Within DFT-r2SCAN, Pd5Au2Ga in I4/mmm is found to have a total magnetic moment per atom of 0.05 Bohr magnetons per atom.
Within DFT-r2SCAN, Nd2PmPa3O12 in Fddd (remark: 4f moments left out) is found to have a total magnetic moment per atom of 0.00 Bohr magnetons per atom.